Simulation summary

According to r2SCAN, PtCu7 (space group Fm-3m) has an energy above the convex hull of 0.0 meV atom⁻¹, an energy of cohesion of 4.21 eV atom⁻¹, a DOS(E_F) of 0.24 per eV per atom, a bare electronic specific heat coefficient γ of 4.56 mJ/(mol K²), a ρ_calc of 11.04 g/cc and a formation energy per atom including spin-orbit coupling of -0.085 eV atom⁻¹. According to r2SCAN, Mg3Rh3In2 (space group Pmmm) has an energy above the convex hull of 52 meV atom⁻¹, an energy of cohesion of 3.75 eV atom⁻¹, a DOS(E_F) of 0.30 per eV per atom, a bare electronic specific heat coefficient γ of 5.76 mJ/(mol K²) and a ρ_calc of 7.59 g/cc. According to r2SCAN, harmonic, ZnPt3O6 (space group Cmmm) (element: Zn) has an upper-to-lower edge frequency ratio of the lowest phonon band gap (r2SCAN, 1 if no gap) of 1.03, a zero-point energy (r2SCAN) of 72.5 meV atom⁻¹, a r²SCAN-calculated S_vib at 298 K of 186 J/(mol K), a Zn phonon band center from r2SCAN of 138 cm^-1, a mean force constant of Zn (r2SCAN) of 82 N/m and an RMS displacement of Zn along one axis at 0 K (r2SCAN) of 0.0457 angstrom. According to PBEsol+DMFT, NiAg2In (space group I4/mmm) has an electronic specific heat coefficient C_el/T of 5.904 mJ/(mol K²). According to PET-MAD, harmonic, on a structure that the potential relaxed and DFT didn't, Cd4BeO5 (space group Pca2_1) has a first phononic band gap edge ratio from a machine-learned interatomic potential (upper/lower, 1 when there is no gap) of 1, a MLIP zero-point energy E_ZPE of 56.9 meV atom⁻¹ and a vibrational entropy at 298 K by a learned potential of 236 J/(mol K). According to r2SCAN+rVV10, amorphous Si65N35 at 2.270 g/cm³ (remark: a learned potential made the glass) has a S_vib at T = 300 K of 1.78 k_B per atom and a ZPE of 85.0 meV atom⁻¹. According to PBEsol+DMFT, ordered Hf3Zr0.5Ti0.5N (space group P4/mmm) (P4/mmm site ordering, fraction of unlike pairs = 67%) has an electronic specific heat coefficient C_el/T of 12.940 mJ/(mol K²). At the r2SCAN level, Rh3Pt5 (space group Cmmm) shows an energy above the convex hull of 9 meV atom⁻¹, an energy of cohesion of 5.61 eV atom⁻¹, a DOS(E_F) of 1.56 per eV per atom, a bare electronic specific heat coefficient γ of 29.44 mJ/(mol K²), a ρ_calc of 18.05 g/cc and a formation energy per atom including spin-orbit coupling of -0.029 eV atom⁻¹. According to PET-OMAD-S (machine-learned potential), PdIn (space group R-3m) has a mean linear expansion coefficient α at 300 K of 18.01 ppm/°C, a Gruneisen gamma at 300 K of 2.898, a heat capacity at 300 K under constant pressure of 50.92 J/(mol K) and a third-law entropy at 298.15 K of 87.58 J/(mol K). According to r2SCAN, PdCrTiO6 (space group P4_2nm) has a Cv (T = 50 K) of 13.5 J/(mol K), a Cv (T = 100 K) of 52.2 J/(mol K), a Cv (T = 200 K) of 123.3 J/(mol K), a Cv (T = 298 K) of 163.8 J/(mol K), a Cv (T = 600 K) of 206.1 J/(mol K) and a Cv (T = 1000 K) of 216.9 J/(mol K). At the PBEsol+DMFT level, Co4CuAg (space group P4/nmm) (2/2 superlattice) shows an electronic specific heat coefficient C_el/T of 147.12 mJ/(mol K²). At the r2SCAN level, RhPd2Bi (space group P4/mmm) shows an energy above the convex hull of 68 meV atom⁻¹, an energy of cohesion of 4.11 eV atom⁻¹, a DOS(E_F) of 0.34 per eV per atom, a bare electronic specific heat coefficient γ of 3.20 mJ/(mol K²), a ρ_calc of 13.01 g/cc and a formation energy per atom including spin-orbit coupling of -0.071 eV atom⁻¹. At the r2SCAN level, NbPdZn (space group Cmcm) shows an energy above the convex hull of 67 meV atom⁻¹, an energy of cohesion of 4.33 eV atom⁻¹, a DOS(E_F) of 0.45 per eV per atom, a bare electronic specific heat coefficient γ of 3.21 mJ/(mol K²) and a ρ_calc of 9.56 g/cc. According to r2SCAN, Zr2FeAl3 (space group P63/mmc) has an energy above the convex hull of 0.0 meV atom⁻¹, an energy of cohesion of 4.98 eV atom⁻¹, a DOS(E_F) of 0.59 per eV per atom, a bare electronic specific heat coefficient γ of 8.34 mJ/(mol K²) and a ρ_calc of 5.20 g/cc. According to r2SCAN, La2TaNbN5 (space group Cmc2_1) has an energy above the convex hull of 78 meV atom⁻¹, an energy of cohesion of 6.59 eV atom⁻¹, a DOS(E_F) of 0.31 per eV per atom, a bare electronic specific heat coefficient γ of 6.48 mJ/(mol K²), a ρ_calc of 8.18 g/cc and a formation energy per atom including spin-orbit coupling of -1.458 eV atom⁻¹. At the r2SCAN level, Ba2ZnB6O12 (space group P-1) shows a Cv (T = 50 K) of 74 J/(mol K), a Cv (T = 100 K) of 153 J/(mol K), a Cv (T = 200 K) of 248 J/(mol K), a Cv (T = 298 K) of 313 J/(mol K), a Cv (T = 600 K) of 428 J/(mol K) and a Cv (T = 1000 K) of 481 J/(mol K).